| formula | symmetry | system | functional | remark | result |
|---|---|---|---|---|---|
| tetragonal HfSiO4 | I41/amd | B_Si–N_O complex | r2SCAN | B_Si–N_O(+4) has rearranged away from the named sites | transition level above valence band (+4/+3) 0.11 eV |
| orthorhombic Sc2ZnN | Cmcm | - | r2SCAN | - | states at the Fermi level 0.44 per eV per atom |
| orthorhombic Au3In4Sb2 | Immm | (010) surface plane, 9.4 Å film | optB88-vdW | doubtful: it includes the strain energy of another functional's geometry | surface energy 0.60 J/m2 |
| trigonal Cs3BaCa2H9 | P-3m1 | - | HSE06 | - | theoretical band gap 3.76 eV |
| orthorhombic Sc3AlSe6 | Cmc21 | - | r2SCAN | - | formation energy -1.63 eV/atom |
| triclinic Ag4NiTeO6 | P-1 | - | r2SCAN+U | - | magnetisation 0.14 T |
| monoclinic C5H9Br4FeN2 | P21 | - | r2SCAN+rVV10 shifted to the HSE06 gap | - | refractive index at long wavelengths 1.79; electronic permittivity 3.21; refractive index at 589 nm 1.86; birefringence at long wavelengths 0.034; birefringence at 589 nm 0.034; Abbe number 12 |
| monoclinic K2OsBr2Cl4 | C2/m | - | r2SCAN+rVV10 | - | formation energy -1.33 eV/atom |
| tetragonal Ti3CrRh2 | P4/mmm | - | r2SCAN | - | reflectance (450 nm) 50 %; reflectance (550 nm) 49 %; reflectance (633 nm) 53 %; reflectance (650 nm) 54 % |
| orthorhombic Y2IrPdSi4 | Amm2 | - | r2SCAN | - | field gradient Vzz (Pd) -1.90 ×10²¹ V/m²; field gradient's asymmetry (Pd) 0.67; quadrupole coupling size (Pd) 30.3 MHz; highest NQR line (Pd) 8.45 MHz |
| rhombohedral Pt3Cu | R-3m | - | r2SCAN | - | unscreened plasma energy of free electrons 7.37 eV; least unscreened plasma energy over polarisations 5.24 eV; plasmonic quality −ε1/ε2 at 633 nm 0.85; sunlight absorbed by an opaque piece 23 %; daylight through a 10 nm film 20 %; width of hyperbolic range 0.00 eV |
| monoclinic NaEuCl4 | P2/c | - | r2SCAN+rVV10 | - | site moments (Eu) 6.13 μB |